{"compound": "tetragonal S (sulfur)", "space_group": "I4/mmm", "method": "optB88-vdW", "volume of the conventional unit cell [Å³]": 90.09, "number of atoms in the cell": 4}